Formula & Space group & Theory & Result \\
\hline
BiHgCs2H & P21/m & r²SCAN+rVV10 & abs(CQ) for H 0.034 MHz; highest nuclear quadrupole resonance frequency of hydrogen 0.026 MHz \\
ReMoTi & Cmcm & DFT (r2SCAN) & abs(CQ) for Mo 0.442 MHz; highest nuclear quadrupole resonance frequency of molybdenum 0.129 MHz; EFG Vzz (Re) 4.67 ×10²¹ V/m²; η of the EFG at Re 0.23; abs(CQ) for Re 219 MHz; highest nuclear quadrupole resonance frequency of rhenium 65.1 MHz \\
Rh3ScLa2Sb4 & P-4m2 & DFT (r2SCAN) & abs(CQ) for Sc 2.72 MHz; highest nuclear quadrupole resonance frequency of scandium 0.582 MHz \\
AlSr3O & Pm-3m & r²SCAN+rVV10 & abs(CQ) for Al 4.15 MHz; highest nuclear quadrupole resonance frequency of aluminum 1.25 MHz; EFG Vzz (O) -0.79 ×10²¹ V/m²; η of the EFG at O 0.00; abs(CQ) for O 0.488 MHz; highest nuclear quadrupole resonance frequency of oxygen 0.146 MHz \\
Al3CuTi2 & R-3m & DFT (r2SCAN) & abs(CQ) for Cu 8.46 MHz; highest nuclear quadrupole resonance frequency of copper 4.23 MHz; EFG Vzz (Al) -0.61 ×10²¹ V/m²; η of the EFG at Al 0.54; abs(CQ) for Al 2.16 MHz; highest nuclear quadrupole resonance frequency of aluminum 0.616 MHz \\
Na2ZnB2O5 & C2/c & DFT (r2SCAN) & abs(CQ) for Zn 5.43 MHz; highest nuclear quadrupole resonance frequency of zinc 1.62 MHz; EFG Vzz (B) 2.63 ×10²¹ V/m²; η of the EFG at B 0.42; abs(CQ) for B 2.58 MHz; highest nuclear quadrupole resonance frequency of boron 1.33 MHz \\
CrNbP & P-62m & DFT (r2SCAN) & abs(CQ) for Cr 2.85 MHz; highest nuclear quadrupole resonance frequency of chromium 1.45 MHz \\
RuInCa2O6 & P21/c & DFT (r2SCAN) & abs(CQ) for In 42.6 MHz; highest nuclear quadrupole resonance frequency of indium 6.96 MHz; EFG Vzz (Ru) -0.99 ×10²¹ V/m²; η of the EFG at Ru 0.76; abs(CQ) for Ru 11.1 MHz; highest nuclear quadrupole resonance frequency of ruthenium 3.05 MHz \\